DFT results

| Compound | Space group | Functional | Result |
|---|---|---|---|
| Sm2Co(SO4)2(TeO3)2 | P-1, #2 | r²SCAN+U | electron density of states mass 9.1 m_e; effective density of conduction states at 300 K 6.9e+20 per cm³; distance to the next conduction band of its spin 0.30 eV; distance to the conduction bottom of the other spin 0.39 eV; hole mass 14 m_e; hole density of states mass 7.1 m_e |
| PbY2ZrO6 | R3, #146 | r2SCAN meta-GGA | shear modulus 51 GPa; Young's modulus 136 GPa |